Simulation summary

At the PBEsol level, In7Si2O8 (Fm-3m) shows a net magnetic moment of 0.00 μB per formula unit. According to MS-PBEl, L12 AuNi3 (remark: another spin order may be lower) has a net magnetic moment of 2.09 μB per formula unit.